Q: What does r²SCAN give for EuBi3 in Pm-3m?
A: The density is 10.36 g/cm³, the energy above competing phases is 41 meV/atom, the cohesive energy is 2.76 eV/atom and the states at Fermi level is 0.51 per eV per atom.